Calculated properties

According to PET-OMat-S (machine-learned potential), Mo1 Ni1 (P4/mmm, no. 123) has a conventional cell volume (2 atoms) of 26.24 Å³.
At the MACE-MPA-0 (machine-learned potential) level, Ag1 Li1 Ti2 (P4mm, no. 99) shows a unit-cell volume of 68.97 Å³ and a number of formula units Z of 1.
At the r²SCAN level, Li2 Pd1 Rh2 Zn1 (P4/mmm, no. 123) shows a volume of the unit cell of 77.22 Å³, a number of formula units Z of 1 and a volume per atom of 12.87 Å³.
According to r2SCAN+rVV10, Cd2 Fe1 Li1 Te4 (Pm, no. 6) has a volume of the unit cell of 251.7 Å³, a number of atoms in the cell of 8 and a volume per atom of 31.46 Å³.
According to r²SCAN, Ba2 Ca1 H6 (I4/mmm, no. 139) has a volume of the unit cell (18 atoms) of 302.6 Å³.
At the PBEsol level, Br3 I2 In3 Tl2 (C2/m, no. 12) shows a cell volume (Z = 2) of 734.0 Å³.
At the r²SCAN level, Ti2In3 (P4/m) shows a unit cell volume (10 atoms) of 198.6 Å³.
At the LDA level, S1 Te5 Zn6 (P3m1, no. 156) shows a conventional cell volume of 303.5 Å³ and a number of formula units Z of 1.
According to HISS, Al2 In1 Zn2 (I4/mmm, no. 139) has a unit cell volume of 185.7 Å³ and a number of formula units Z of 2.
At the r²SCAN level, Ba1 Ni1 Pb2 (Cmcm, no. 63) shows a cell volume of 453.1 Å³ and a number of formula units Z of 4.
At the CAM-B3LYP level, Bi1 La1 Rb2 S4 (P2/m, no. 10) shows a unit cell volume (Z = 1) of 241.9 Å³ and a volume per atom of 30.24 Å³.
According to r²SCAN, hcp Mg (P6<sub>3</sub>/mmc, no. 194) has a unit-cell volume of 45.14 Å³, a number of atoms in the cell of 2 and a volume per atom of 22.57 Å³.
At the r²SCAN level, Ga3 Mo2 O12 Y3 (Ia-3d, no. 230) shows a unit cell volume (Z = 8) of 1952 Å³ and a volume per atom of 12.20 Å³.
At the MS1 level, Ag1 Rh1 Te4 (P2/m, no. 10) shows a unit-cell volume of 156.6 Å³ and a number of formula units Z of 1.
According to HSE06, Bi2 La1 Ni1 (P4/nmm, no. 129) has a unit cell volume (8 atoms) of 208.1 Å³ and a volume per atom of 26.01 Å³.
At the PBEsol level, Ni3Fe (P63/mmc) shows a unit cell volume of 84.63 Å³ and a number of formula units Z of 2.